HgZn(SH)SCl [P2_1/m, #11] was studied in HSE06+D3, where its net moment per formula unit equals 0.00 μB.
AgCu2Co [P-6m2, #187] was studied in PBEsol (remark: another spin order may be lower), where its total magnetic moment equals 1.68 μB per formula unit.
Within r2SCAN+U, TiV2O6 [Cm, #8] is found to have a total magnetic moment of 0.00 μB per formula unit.
Sr2CoRhO6 [C2/m] was studied in r2SCAN+U, where its magnetic moment equals 6.0 μB per formula unit.